tetragonal Sr₂SnRuO₆ [I4/m] | DFT-HSE06 (remark: another spin order may be lower) | total spin moment 2.0 μB per formula unit
orthorhombic Cu₂NbSi [Cmcm] | DFT (LDA) | total spin moment 0.00 μB per formula unit